Calculated properties

According to r2SCAN meta-GGA, Mg₃Zn₄Al₂ (No. 12) has a plasma energy of 7.16 eV, an rms Fermi velocity ⟨v_F²⟩^(1/2) of 10.2 ×10⁵ m/s, a product of electrical resistivity ρ and carrier mean free path λ of 10.3 ×10⁻¹⁶ Ω m², a minimum plasma energy ħω_p of 6.69 eV, a maximum plasma energy ħω_p of 7.91 eV and a resistivity × MFP along the best axis of 8.83 ×10⁻¹⁶ Ω m². At the r2SCAN+rVV10 level, antiperovskite Nd₃PbN (No. 221) shows a plasma energy of 4.11 eV, an rms Fermi velocity ⟨v_F²⟩^(1/2) of 5.25 ×10⁵ m/s and a product of electrical resistivity ρ and carrier mean free path λ of 15.6 ×10⁻¹⁶ Ω m². At the r2SCAN meta-GGA level, Ti6AlGe3 (Cmcm) shows a plasma energy of 2.27 eV, an rms Fermi velocity ⟨v_F²⟩^(1/2) of 2.08 ×10⁵ m/s, a product of electrical resistivity ρ and carrier mean free path λ of 21.3 ×10⁻¹⁶ Ω m², a minimum plasma energy ħω_p of 2.01 eV, a maximum plasma energy ħω_p of 2.41 eV and a resistivity × MFP along the best axis of 19.6 ×10⁻¹⁶ Ω m². At the r2SCAN meta-GGA level, Sr₃Al₂ZrO₉ (No. 164) shows a plasma energy of 1.90 eV, an rms Fermi velocity ⟨v_F²⟩^(1/2) of 2.44 ×10⁵ m/s, a product of electrical resistivity ρ and carrier mean free path λ of 35.8 ×10⁻¹⁶ Ω m², a minimum plasma energy ħω_p of 1.60 eV, a maximum plasma energy ħω_p of 2.03 eV and a resistivity × MFP along the best axis of 31.6 ×10⁻¹⁶ Ω m². At the r2SCAN meta-GGA level, Ti₂MoCo₆Ni₃ (No. 160) shows a plasma energy of 2.52 eV, an rms Fermi velocity ⟨v_F²⟩^(1/2) of 2.30 ×10⁵ m/s, a product of electrical resistivity ρ and carrier mean free path λ of 26.4 ×10⁻¹⁶ Ω m², a minimum plasma energy ħω_p of 1.85 eV, a maximum plasma energy ħω_p of 2.79 eV and a resistivity × MFP along the best axis of 22.6 ×10⁻¹⁶ Ω m². According to r2SCAN meta-GGA, Au₈AlGe₂ (No. 71) has a plasma energy of 5.03 eV, an rms Fermi velocity ⟨v_F²⟩^(1/2) of 7.91 ×10⁵ m/s, a product of electrical resistivity ρ and carrier mean free path λ of 16.3 ×10⁻¹⁶ Ω m², a minimum plasma energy ħω_p of 4.18 eV, a maximum plasma energy ħω_p of 5.82 eV and a resistivity × MFP along the best axis of 12.3 ×10⁻¹⁶ Ω m². At the r2SCAN meta-GGA level, NiCuAl (No. 62) shows a plasma energy of 5.73 eV, an rms Fermi velocity ⟨v_F²⟩^(1/2) of 6.92 ×10⁵ m/s, a product of electrical resistivity ρ and carrier mean free path λ of 10.8 ×10⁻¹⁶ Ω m², a minimum plasma energy ħω_p of 4.58 eV, a maximum plasma energy ħω_p of 7.23 eV and a resistivity × MFP along the best axis of 7.39 ×10⁻¹⁶ Ω m². At the r2SCAN meta-GGA level, FeRh₆Zn (No. 123) shows a plasma energy of 4.47 eV, an rms Fermi velocity ⟨v_F²⟩^(1/2) of 3.34 ×10⁵ m/s, a product of electrical resistivity ρ and carrier mean free path λ of 9.28 ×10⁻¹⁶ Ω m², a minimum plasma energy ħω_p of 3.69 eV, a maximum plasma energy ħω_p of 4.81 eV and a resistivity × MFP along the best axis of 8.17 ×10⁻¹⁶ Ω m². At the r2SCAN meta-GGA level, TiGaAl (No. 141) shows a plasma energy of 3.30 eV, an rms Fermi velocity ⟨v_F²⟩^(1/2) of 4.61 ×10⁵ m/s, a product of electrical resistivity ρ and carrier mean free path λ of 22.0 ×10⁻¹⁶ Ω m², a minimum plasma energy ħω_p of 2.70 eV, a maximum plasma energy ħω_p of 3.57 eV and a resistivity × MFP along the best axis of 18.6 ×10⁻¹⁶ Ω m². According to r2SCAN meta-GGA, NiMn₅S₈ (No. 216) has a plasma energy of 1.96 eV, an rms Fermi velocity ⟨v_F²⟩^(1/2) of 2.99 ×10⁵ m/s, a product of electrical resistivity ρ and carrier mean free path λ of 41.6 ×10⁻¹⁶ Ω m² and a transport spin polarization Pt of 100 %. According to r2SCAN meta-GGA, BaLa₂Rh (No. 166) has a plasma energy of 2.18 eV, an rms Fermi velocity ⟨v_F²⟩^(1/2) of 3.14 ×10⁵ m/s, a product of electrical resistivity ρ and carrier mean free path λ of 34.5 ×10⁻¹⁶ Ω m², a minimum plasma energy ħω_p of 1.73 eV, a maximum plasma energy ħω_p of 2.37 eV and a resistivity × MFP along the best axis of 30.0 ×10⁻¹⁶ Ω m². At the r2SCAN meta-GGA level, WIr₂Pt (No. 40) shows a plasma energy of 3.28 eV, an rms Fermi velocity ⟨v_F²⟩^(1/2) of 3.15 ×10⁵ m/s, a product of electrical resistivity ρ and carrier mean free path λ of 15.6 ×10⁻¹⁶ Ω m², a minimum plasma energy ħω_p of 2.78 eV, a maximum plasma energy ħω_p of 3.61 eV and a resistivity × MFP along the best axis of 13.5 ×10⁻¹⁶ Ω m². At the r2SCAN meta-GGA level, Ti₂RuRh (No. 225) shows a plasma energy of 4.58 eV, an rms Fermi velocity ⟨v_F²⟩^(1/2) of 3.71 ×10⁵ m/s and a product of electrical resistivity ρ and carrier mean free path λ of 9.28 ×10⁻¹⁶ Ω m². At the r2SCAN meta-GGA level, CaScCu₂Ga₂ (No. 164) shows a plasma energy of 4.48 eV, an rms Fermi velocity ⟨v_F²⟩^(1/2) of 6.25 ×10⁵ m/s, a product of electrical resistivity ρ and carrier mean free path λ of 15.9 ×10⁻¹⁶ Ω m², a minimum plasma energy ħω_p of 3.73 eV, a maximum plasma energy ħω_p of 4.81 eV and a resistivity × MFP along the best axis of 14.3 ×10⁻¹⁶ Ω m². According to r2SCAN meta-GGA, Zr2Ni6Ga (P-3m1) has a plasma energy of 3.54 eV, an rms Fermi velocity ⟨v_F²⟩^(1/2) of 3.43 ×10⁵ m/s, a product of electrical resistivity ρ and carrier mean free path λ of 14.4 ×10⁻¹⁶ Ω m², a minimum plasma energy ħω_p of 3.15 eV, a maximum plasma energy ħω_p of 4.22 eV and a resistivity × MFP along the best axis of 11.3 ×10⁻¹⁶ Ω m². At the r2SCAN meta-GGA level, RbMg(CO₃)₂ (No. 15) shows a plasma energy of 0.25 eV, an rms Fermi velocity ⟨v_F²⟩^(1/2) of 0.68 ×10⁵ m/s, a product of electrical resistivity ρ and carrier mean free path λ of 614 ×10⁻¹⁶ Ω m², a minimum plasma energy ħω_p of 0.13 eV, a maximum plasma energy ħω_p of 0.29 eV and a resistivity × MFP along the best axis of 462 ×10⁻¹⁶ Ω m².